Task: estimate the PBEsol result for a (100) slab of NbV (thickness ≈ 8 Å) (remark: doubtful).
Answer: theoretical VBM–CBM gap 0.00 eV

Q: What does r2SCAN give for Cs2F5Lu (space group Cm)?
A: The theoretical Eg (direct) is 6.20 eV.

Q: What does r2SCAN give for Cl4INa (space group I4/mcm)?
A: The net magnetization is 0.00 μB per atom.

Q: What does PBEsol give for OPb3Zr5 (space group P6_3/mcm)?
A: The ρ_calc is 10.11 g cm⁻³ and the electronic density of states at the Fermi level N(EF) is 0.52 per eV per atom.

Task: estimate the HSE06 result for Ba2O6PaSm (space group Fm-3m).
Answer: largest local spin magnetic moment μ_spin 4.915 μ_B

Q: What does r2SCAN give for Al2FeNi (space group Fm-3m)?
A: The maximum magnetic moment on an individual atom is 1.50 μ_B, the saturation magnetic polarisation Js is 0.00 T, the absolute DOS spin polarization at EF is 0.0 % and the energy gain of the FM state over the most stable alternative spin configuration is -107 meV per magnetic atom.

Q: What does r2SCAN give for MoNa2O6Te (space group R3)?
A: The heat of formation is -1.83 eV atom⁻¹.

Experiment gives RuSbTe (P21/c) a density of 8.87 g/cm³ (arsenopyrite type, 298 K, X-ray density).
Q: What does r²SCAN+rVV10 give for arsenopyrite-type RuSbTe (space group P21/c)?
A: The ρ_calc is 8.80 g cm⁻³ and the cohesive energy (E_coh) is 4.37 eV atom⁻¹.